Simulation summary

monoclinic Li2Cu2ZrS4 in C2/m by DFT-r2SCAN -> energy above the hull (EAH) 21 meV/atom, cohesive energy per atom 4.37 eV atom⁻¹, mass density 3.89 g/cc
cubic CuI(110)/MgTe2O5(001) interface by r2SCAN+rVV10 -> W_sep 0.186 J m⁻², d_min (film–substrate) 3.37 Å, interface dipole -0.0488 eV
monoclinic BaSrCe2O6 in P2_1/m by DFT-HSE06 -> calculated energy gap 4.17 eV
SrTiO3 in P21/m by PBEsol+DMFT -> largest paramagnetic-state d-shell local moment at long times 0.027 μB, highest instantaneous on-site magnetic moment of the d electrons 1.198 μB